According to DFT-r2SCAN, the (21-31) surface of SrAg5 in P6/mmm has a surface energy σ of 0.9 J/m^2. According to DFT-r2SCAN, the (110) face of Cu4 In1 Mg1 in F-43m (terminated by half a plane of Cu, with MgCu2In beneath) has a surface energy σ of 1.4 J/m^2. At the DFT-HSE06 level, the (10-10) face of Au2 Ga2 La1 Zn1 in P-3m1 (11.4 Å thick film) (remark: doubtful: it includes the strain energy of another functional's geometry) shows a surface energy σ of 1.2 J/m^2. At the DFT-r2SCAN level, the (001) surface of Bi2Ga4O9 in Pbam shows a surface energy σ of 0.8 J/m^2. At the mBEEF level, the (11-20) face of ordered Mg0.5Cd0.5Te in R3m (9.2 Å thick film) (remark: doubtful: it includes the strain energy of another functional's geometry) shows a surface energy σ of 0.3 J/m^2. At the DFT-r2SCAN level, the (110) face of Al1 Gd1 in Cmcm (terminated by half a plane of Gd, with half a plane of Gd and Al beneath) shows a surface energy σ of 1.3 J/m^2. According to DFT-r2SCAN, the (10-10) face of Ti2AlN MAX phase (12.8 Å thick film) has a surface energy σ of 2.8 J/m^2. At the r2SCAN+rVV10 level, the (101) face of Ca1 Hg1 P4 Sn2 in I-4 shows a surface energy σ of 0.7 J/m^2.